Simulation summary

r2SCAN+rVV10 run on tetragonal Na2TlSbS4 in P-42_1c, #114 finished: average QTAIM charge of Na = 0.87 e, average QTAIM charge of Tl = 0.61 e, average QTAIM charge of Sb = 1.64 e, average QTAIM charge of S = -0.99 e
r2SCAN meta-GGA run on tetragonal Sc2TiRu3 in P4/mmm, #123 finished: average QTAIM charge of Sc = 1.48 e, average QTAIM charge of Ti = 1.43 e, average QTAIM charge of Ru = -1.46 e